{"formula": "Ca3ZrNb2N6", "sg": "C2/m", "xc": "DFT (r2SCAN)", "zz component of the Zr electric-field-gradient tensor in its principal axis system [×10²¹ V/m²]": 1.20, "(Vxx − Vyy)/Vzz at the Zr site": 0.05, "magnitude of e²qQ/h at the Zr site [MHz]": 5.10, "highest nuclear quadrupole resonance frequency of zirconium [MHz]": 1.53, "zz component of the Nb electric-field-gradient tensor in its principal axis system [×10²¹ V/m²]": -1.32, "(Vxx − Vyy)/Vzz at the Nb site": 0.03}
{"formula": "TiCo2PtAl2", "sg": "Amm2", "case": "on the lattice of TiCo2NiAl2", "xc": "DFT (PBEsol)", "net magnetization [μ_B/atom]": 0.1}